Within SG4, tetragonal CsCd4P2As (#123) is found to have a unit-cell volume of 206.3 Å³ and a number of formula units Z of 1.

Within MACE-MPA-0+D3(BJ) (machine-learned potential), A-type Y2O3 (P-3m1) is found to have a unit cell volume of 67.90 Å³ and a number of formula units Z of 1.

Within rev-vdW-DF2, cubic tungsten(IV) sulfide (#205) is found to have a conventional cell volume (12 atoms) of 205.1 Å³.

Within LDA, orthorhombic Pd38Zn6As (#38) is found to have a cell volume (90 atoms) of 1269 Å³.

Zr2NiSi3 (Fmmm) was studied in vdW-DF2, where its volume of the unit cell equals 811.0 Å³ and its number of atoms in the cell equals 48.

tetragonal Mg5SSe4 (#139) was studied in PBEsol, where its cell volume equals 393.1 Å³ and its number of formula units Z equals 2.

tetragonal Y3Pt5Cu2 (#127) was studied in r2SCAN, where its volume of the unit cell equals 358.0 Å³ and its number of atoms in the cell equals 20.

Within PBEsol, orthorhombic EuPtAl3 (#42) is found to have a unit cell volume (Z = 4) of 392.2 Å³ and a volume per atom of 19.61 Å³.

monoclinic KNaPtCuSn2 (#14) was studied in r2SCAN, where its unit cell volume equals 550.6 Å³ and its number of atoms in the cell equals 24.

hexagonal Y5Tl3 (#193) was studied in r2SCAN, where its unit cell volume equals 468.8 Å³ and its number of atoms in the cell equals 16.

Within SevenNet-l3i5 (machine-learned potential), trigonal W3FeB8 (#156) is found to have a conventional cell volume (12 atoms) of 107.5 Å³ and a volume per atom of 8.956 Å³.

InAl2As3 (Cc) was studied in HSE06, where its unit cell volume equals 589.9 Å³ and its number of formula units Z equals 4.

RuPtP (F-43m) was studied in PET-OMAD-S (machine-learned potential), where its volume of the conventional unit cell (Z = 4) equals 170.5 Å³ and its volume per atom equals 14.21 Å³.

Within r2SCAN, orthorhombic Zr4ON3 (#65) is found to have a volume of the conventional unit cell (Z = 2) of 193.8 Å³.

orthorhombic CuHgSCl (#51) was studied in r²SCAN+D4, where its unit cell volume equals 356.3 Å³ and its number of atoms in the cell equals 16.

Within LDA, cubic cadmium monosulfide (#216) is found to have a cell volume (8 atoms) of 192.5 Å³.

tetragonal V4ReAs4 (#87) was studied in r2SCAN, where its conventional cell volume equals 279.9 Å³, its number of atoms in the cell equals 18 and its volume per atom equals 15.55 Å³.

Within PET-OMat-S+D3(BJ) (machine-learned potential), monoclinic InGaAl2P2SbAs (#8) is found to have a volume of the conventional unit cell (16 atoms) of 385.2 Å³ and a volume per atom of 24.07 Å³.

Within PBEsol, MgFeF4 (Cmmm) is found to have a unit cell volume (12 atoms) of 138.5 Å³ and a volume per atom of 11.55 Å³.

Within r2SCAN, trigonal ZrSi3O8 (#143) is found to have a cell volume (12 atoms) of 220.7 Å³.

Within PBEsol, monoclinic PTeS (#12) is found to have a cell volume (Z = 4) of 281.5 Å³ and a volume per atom of 23.46 Å³.

SnSb2Te4 (R-3m) was studied in optB86b-vdW, where its volume of the conventional unit cell (hexagonal axes) equals 679.4 Å³ and its number of atoms in the cell equals 21.

monoclinic potassium azide (#12) was studied in LDA, where its cell volume V (Z = 2) equals 146.8 Å³.

orthorhombic sodium ozonide (#44) was studied in r2SCAN, where its volume of the unit cell (8 atoms) equals 103.5 Å³.

Within r²SCAN+rVV10, monoclinic K2LaPaSe4 (#10) is found to have a unit-cell volume of 245.0 Å³, a number of atoms in the cell of 8 and a volume per atom of 30.62 Å³.

Within LDA, orthorhombic manganese ditelluride (#64) is found to have a unit cell volume (12 atoms) of 277.3 Å³.

Within vdW-DF2, Sr2PdAlGa2 (P-6m2) is found to have a unit-cell volume of 165.9 Å³ and a number of formula units Z of 1.

Within GFN1-xTB (tight binding), orthorhombic Ga3PAs2 (#44) is found to have a unit cell volume of 281.5 Å³ and a number of atoms in the cell of 12.

monoclinic Pd2TeSeI4 (#6) was studied in rev-vdW-DF2, where its conventional cell volume equals 236.2 Å³ and its number of atoms in the cell equals 8.

Within r2SCAN, Mn3ZnN antiperovskite is found to have a unit cell volume (Z = 1) of 61.30 Å³ and a volume per atom of 12.26 Å³.

AgZn5Ga4 (R-3m) was studied in r2SCAN, where its unit-cell volume (hexagonal axes, 30 atoms) equals 479.4 Å³.

Sr5Bi2OTe (P4/mmm) was studied in SevenNet-0 (machine-learned potential), where its conventional cell volume equals 305.2 Å³ and its number of atoms in the cell equals 9.